Compound, Space group, Method, Remark, Result
TiFeOsSi, F-43m, r2SCAN meta-GGA, -, unit cell volume (Z = 4) 200.6 Å³
Co2Cu2Al, #44, EAM (force field), doubtful: it relaxed to a cell whose proportions differ from the given one's by over 8%, volume of the conventional unit cell (Z = 2) 124.9 Å³
Sc2GeHfO7, #8, AM05, -, cell volume V 297.2 Å³; number of formula units Z 2; volume per atom 13.51 Å³
HfSi2N4, P21/m, DFT (PBEsol), -, volume of the conventional unit cell 171.1 Å³; number of atoms in the cell 14